First-principles data

Compound & Space group & Method & Result \\
\hline
Pb$_{16}$Ca$_7$Ba & Pm & HISS & unit-cell volume (24 atoms) 769.7 Å³ \\
Sn$_2$Ti$_2$Sc$_2$O & I4/mmm & DFT (PBEsol) & unit cell volume 250.0 Å³; number of atoms in the cell 14 \\
WV$_4$ & R$\bar{3}$m & PET-OMat-S (machine-learned potential) & cell volume V (hexagonal axes) 209.7 Å³; number of atoms in the cell 15; volume per atom 13.98 Å³ \\
Ba2HfPbO6 & P4/mmm & PET-MAD-S 1.6 (machine-learned potential) & cell volume V (Z = 1) 151.9 Å³ \\
Ba$_3$AsCl$_3$ & Pm$\bar{3}$m & DFT (r2SCAN) & unit cell volume (7 atoms) 268.9 Å³ \\
GaAl3As4 & P-43m & WC & volume of the conventional unit cell 186.5 Å³; number of atoms in the cell 8 \\
wurtzite aluminum arsenide & - & SevenNet-l3i5 (machine-learned potential) & unit cell volume (4 atoms) 94.18 Å³; volume per atom 23.55 Å³ \\
GaSr$_2$Si & C2 & hybrid DFT (HSE06) & volume of the conventional unit cell (Z = 2) 236.7 Å³ \\